First-principles data

Task: estimate the r2SCAN+rVV10 result for PbCdI₃ in P3̄1m.
Answer: cell volume V 406.3 Å³ and number of formula units Z 2

Task: estimate the DFT-r2SCAN result for La₃Ga₃Mo₂O₁₂ in Ia3̄d.
Answer: volume of the unit cell (Z = 8) 2133 Å³

Q: What does r2SCAN+U give for LiCr(CO₃)(SO₄) in P2₁?
A: The volume of the conventional unit cell (Z = 2) is 301.0 Å³ and the volume per atom is 13.68 Å³.

Q: What does DFT-r2SCAN give for Sc₅GeS₅ in C2/m?
A: The volume of the conventional unit cell is 436.7 Å³ and the number of formula units Z is 2.